Al2Zr3 [P42/mnm, No. 136] by r²SCAN => average Zr vibrational frequency ωav 138 cm^-1, average Al vibrational frequency ωav 276 cm^-1
Br8MnNa3Tl3 [R-3m, No. 166] by r2SCAN+U+rVV10 => electron effective mass m* 0.60 m_0